DFT results

At the r2SCAN+rVV10 level, AgCl6HgNp [#149] shows a unit cell volume of 237.1 Å³ and a number of atoms in the cell of 9.